Simulation summary

Crystal & Symmetry & Case & Method & Proportion of states on the magnetic ions at the poorer edge of the DMFT band gap, defined as 0 if the gap is absent or set by a broad band [%] & Electronic heat capacity coefficient by DMFT [mJ/(mol K²)] \\
\hline
trigonal Co2AlSi2 & P3m1, No. 156 & double counting: fixed, bands: r2scan, kelvin: 600 & r²SCAN+DMFT at 600 K with a fixed double counting & 0.00 & 3.5 \\